{"compound": "SrGaSb", "space_group": "P3m1", "method": "optB86b-vdW", "unit cell volume [Å³]": 87.61, "number of atoms in the cell": 3}
{"compound": "ScGeSe", "space_group": "P4/nmm", "method": "r2SCAN", "unit cell volume [Å³]": 117.7, "number of atoms in the cell": 6, "volume per atom [Å³]": 19.62}